Simulation summary

Crystal & Method & Remark & Film k-value (static, out-of-plane) \\
\hline
YScO$_{3}$(110) [Pnma]/TiAl(101) [P4/mmm] & r²SCAN+rVV10 & this method missed its lab check & 24.1 \\
La$_{2}$Zr$_{2}$O$_{7}$(110) [Fd$\bar{3}$m]/Au(111) [Fm$\bar{3}$m] & r²SCAN+rVV10 & this method missed its lab check & 28.0 \\